DFT results

CoMnLaGe2 [#119] / r2SCAN+rVV10 (remark: doubtful) / unit cell volume (10 atoms) 183.0 Å³
WMoO5 [Amm2] / DFT-LDA / unit cell volume 179.5 Å³ / number of formula units Z 2
Al [Fm-3m] / PET-OMat-S (machine-learned potential) / unit cell volume 65.71 Å³ / number of atoms in the cell 4 / volume per atom 16.43 Å³
LiSiVO5 [#11] / PBE+U / unit cell volume 189.1 Å³ / number of formula units Z 2 / volume per atom 11.82 Å³
GeSi3 [#44] / PET-MAD-S 1.6 (machine-learned potential) / unit cell volume 332.4 Å³ / number of formula units Z 4 / volume per atom 20.78 Å³
AlMoB MAB phase / r²SCAN / unit cell volume (Z = 4) 138.8 Å³
Cu2Nb2B [#127] / r²SCAN / unit cell volume (20 atoms) 260.6 Å³
ZnHgSe2 [#115] / r2SCAN+rVV10 / unit cell volume 102.0 Å³ / number of formula units Z 1
nickel orthovanadate (Ni3V2O8) [#212] / r2SCAN+U / unit cell volume (Z = 4) 558.5 Å³ / volume per atom 10.74 Å³
Pt2YB [#180] / r²SCAN / unit cell volume (12 atoms) 195.2 Å³
Ga3In3As2P4 [#122] / r²SCAN / unit cell volume (Z = 4) 1136 Å³
CuNb2O6 [P21/c] / r2SCAN+U+rVV10 / unit cell volume (Z = 2) 204.8 Å³
TlV2Nb3 [#65] / HISS+SOC / unit cell volume (12 atoms) 204.2 Å³
RuNb5 [#65] / GGA-PBEsol / unit cell volume (12 atoms) 200.0 Å³ / volume per atom 16.66 Å³
Ga3PSb2 [#156] / GGA-PBEsol / unit cell volume 153.9 Å³ / number of formula units Z 1 / volume per atom 25.65 Å³
SiSe2 [Ibam] / MACE-MPA-0+D3(BJ) (machine-learned potential) / unit cell volume 342.6 Å³ / number of formula units Z 4